According to r²SCAN+DMFT at 600 K, paramagnetic, Ag₂Cu₃O₆ (P-1) (double counting: following, bands: r2scan, kelvin: 600) has a Sommerfeld constant per formula unit calculated within DMFT of 15.0 mJ/(mol K²) and a largest DMFT instantaneous on-site magnetic moment (z component) of 0.85 μ_B.